compound & symmetry & system & method & WF [eV] \\
\hline
Ca2Rh3In & R-3m & (11-23) surface & r2SCAN & 3.53 \\
CrMoY$_2$Si$_2$C (100) surface & #8 & outermost layer Si, subsurface Cr & r2SCAN & 4.40 \\